Simulation summary

According to r²SCAN, Ir1 Mg2 O4 (C2/m, no. 12) has a unit cell volume (Z = 22) of 1535 Å³ and a volume per atom of 9.970 Å³.
At the HSE06 level, TlYSe2 (R-3m) shows a unit cell volume (hexagonal axes) of 1057 Å³, a number of formula units Z of 9 and a volume per atom of 29.36 Å³.
According to PBEsol, Cu1 O1 (P3m1, no. 156) has a unit cell volume of 110.1 Å³ and a number of atoms in the cell of 10.
At the HISS level, Bi3 La4 Te1 (P2/c, no. 13) shows a unit cell volume of 573.9 Å³ and a number of atoms in the cell of 16.
At the PBEsol level, Hf1 Mg1 O2 (P6_3/mmc, no. 194) shows a unit cell volume (Z = 2) of 83.92 Å³.
According to PET-OMat-S (machine-learned potential), Cd3 Hg3 Se8 Zn2 (Cmm2, no. 35) has a unit cell volume (32 atoms) of 913.6 Å³.
At the PBEsol level, Ge1 Si1 Sn2 (P-4m2, no. 115) shows a unit cell volume of 110.7 Å³ and a number of atoms in the cell of 4.
According to LDA, elpasolite Cs2NaYBr6 (Fm-3m) has a unit cell volume (Z = 4) of 1317 Å³ and a volume per atom of 32.93 Å³.
According to PET-OMat-S (machine-learned potential), Bi1 Te1 Tl1 (Pnma, no. 62) has a unit cell volume of 453.3 Å³, a number of atoms in the cell of 12 and a volume per atom of 37.77 Å³.
At the PBEsol level, C6 Si5 Sn1 (P3m1, no. 156) shows a unit cell volume of 134.7 Å³ and a number of atoms in the cell of 12.
At the PBE+D3(BJ)+SOC level, trigonal Te (P3_121, no. 152) shows a unit cell volume of 98.23 Å³, a number of atoms in the cell of 3 and a volume per atom of 32.74 Å³.
At the r²SCAN level, Co1 Ga1 Y2 (Fm-3m, no. 225) shows a unit cell volume of 344.6 Å³, a number of atoms in the cell of 16 and a volume per atom of 21.54 Å³.
According to r²SCAN, Cd3 Te4 Zn1 (P-43m, no. 215) has a unit cell volume of 267.8 Å³, a number of formula units Z of 1 and a volume per atom of 33.48 Å³.
According to HSE06, Mo2 Na2 O7 (C2/m, no. 12) has a unit cell volume (Z = 2) of 360.8 Å³.
According to PBE, Ge5 S3 Te2 (I4/mmm, no. 139) has a unit cell volume (20 atoms) of 469.2 Å³.
At the HSE06 level, α-WSnO4 shows a unit cell volume of 332.5 Å³, a number of atoms in the cell of 24 and a volume per atom of 13.85 Å³.
At the r²SCAN-L level, Hf2 S1 (P6_3/mmc, no. 194) shows a unit cell volume of 115.9 Å³ and a number of formula units Z of 2.
According to r²SCAN, As16 Be7 Ge8 Ru1 (P1, no. 1) has a unit cell volume (Z = 1) of 642.6 Å³.
According to r²SCAN, Cd3 P2 (Pn-3m, no. 224) has a unit cell volume (10 atoms) of 238.4 Å³ and a volume per atom of 23.84 Å³.
At the r²SCAN level, phi-AgIn2 shows a unit cell volume (12 atoms) of 269.4 Å³.
According to r²SCAN, B16 Be1 N16 (P3m1, no. 156) has a unit cell volume (Z = 1) of 195.7 Å³.
At the PET-OMat-S (machine-learned potential) level, C2 Nb1 Ta1 (R-3m, no. 166) shows a unit cell volume (hexagonal axes) of 271.9 Å³ and a number of formula units Z of 6.
At the r²SCAN level, Cl5 K1 Na4 (R-3m, no. 166) shows a unit cell volume (hexagonal axes) of 710.8 Å³ and a number of formula units Z of 3.
According to r²SCAN+rVV10, GeSb2Te4 (R3m) has a unit cell volume (hexagonal axes, Z = 3) of 656.4 Å³.